{"formula": "trigonal Ni3Al (trinickel aluminide)", "sg": "P-3m1, No. 164", "xc": "PBE", "volume of the unit cell (4 atoms) [Å³]": 46.56}